amorphous Al<sub>2</sub>O<sub>3</sub>-Ta<sub>2</sub>O<sub>5</sub>-HfO<sub>2</sub> (molar ratio 32:28:40) / r2SCAN+rVV10 (remark: a learned potential made the glass) / density: 6.822 g/cm³ / Young's modulus: 125.979 GPa / mean coordination of the cations: 5.455 / mean bond length: 1.960 Å / formation energy: -3.257 eV/atom
NaRuO<sub>3</sub> [P2<sub>1</sub>/m] / r2SCAN meta-GGA / density: 4.830 g/cm³ / mean distance to the nearest neighbour: 1.957 Å / lattice constant a: 6.235 Å / lattice constant b: 3.000 Å / lattice constant c: 6.542 Å / β of the conventional cell: 104.8 °
NaMgBO<sub>3</sub> [C2/c] / r2SCAN meta-GGA / density: 2.99 g/cm³ / energy above competing phases: -3 meV/atom / cohesive energy: 5.53 eV/atom
Ba3Cu6SiGe2 [C2/m], C2/m order with 56% unlike pairs / r2SCAN meta-GGA / density: 6.142 g/cm³ / mean distance to the nearest neighbour: 2.619 Å / lattice constant a: 11.54 Å / lattice constant b: 12.71 Å / lattice constant c: 7.288 Å / β of the conventional cell: 102.2 °
MgTa3Fe8 [P3m1] / r2SCAN meta-GGA / density: 10.45 g/cm³ / energy above competing phases: 41 meV/atom / cohesive energy: 5.26 eV/atom / states at Fermi level: 0.70 per eV per atom
amorphous Co50Fe21Al17Nb12 / r2SCAN meta-GGA (remark: a learned potential made the glass; some cells are partly ordered) / density: 7.56 g/cm³
In8C [P21/c] / r2SCAN meta-GGA / density: 6.92 g/cm³ / cohesive energy: 2.96 eV/atom / states at Fermi level: 0.40 per eV per atom
amorphous Te<sub>52</sub>S<sub>26</sub>Sn<sub>12</sub>Ga<sub>10</sub> / r2SCAN+rVV10 (remark: a learned potential made the glass) / density: 5.121 g/cm³ / Young's modulus: 24.1 GPa / mean coordination: 2.63 / mean bond length: 2.644 Å / formation energy: -0.194 eV/atom
Bi<sub>2</sub>Y<sub>2</sub>Te<sub>3</sub>S<sub>3</sub> [Pm] / HSE06+D3 / density: 5.911 g/cm³ / mean distance to the nearest neighbour: 2.792 Å / lattice constant a: 7.150 Å / lattice constant b: 4.162 Å / lattice constant c: 10.28 Å / β of the conventional cell: 99.29 °
chalcopyrite Ga<sub>2</sub>AsP / r2SCAN meta-GGA / density: 4.75 g/cm³ / energy above competing phases: 3 meV/atom / cohesive energy: 3.46 eV/atom
Zr4MoGe3 [I4/mcm] / DFT-LDA / density: 8.01 g/cm³ / energy above competing phases: 40 meV/atom / states at Fermi level: 0.45 per eV per atom
Ge<sub>2</sub>Se<sub>3</sub> [P2<sub>1</sub>/c] / optB86b-vdW / density: 4.87 g/cm³ / energy above competing phases: 91 meV/atom
Zr<sub>4</sub>O<sub>6</sub>(OH)<sub>4</sub>·H<sub>2</sub>O [Cc] / r2SCAN meta-GGA / density: 4.37 g/cm³ / energy above competing phases: 42 meV/atom / cohesive energy: 5.78 eV/atom
amorphous Te<sub>67</sub>Ga<sub>19</sub>Ge<sub>14</sub> / r2SCAN+rVV10 (remark: a learned potential made the glass) / density: 5.39 g/cm³
Sc<sub>2</sub>CHF [P3m1] / r2SCAN+D4 / density: 3.56 g/cm³ / energy above competing phases: 27 meV/atom
Li2TeIBr5 [Cm] / HSE06+D3 / density: 4.116 g/cm³ / mean distance to the nearest neighbour: 2.673 Å / lattice constant a: 6.887 Å / lattice constant b: 11.83 Å / lattice constant c: 6.622 Å / β of the conventional cell: 92.75 °